Compound & Symmetry & Functional & r²SCAN+U emission energy E$_{em}$ of Mn²⁺ [eV] \\
\hline
MgS & No. 194 & r²SCAN+U, scaled to measurement & 1.82 \\
Zn$_5$OS$_4$ & No. 82 & r²SCAN+U, scaled to measurement & 2.64 \\
ZnSc(PO$_4$)(SO$_4$) & No. 119 & r²SCAN+U, scaled to measurement & 2.59 \\
orthorhombic CaZrO$_3$ & - & r²SCAN+U, scaled to measurement & 2.00 \\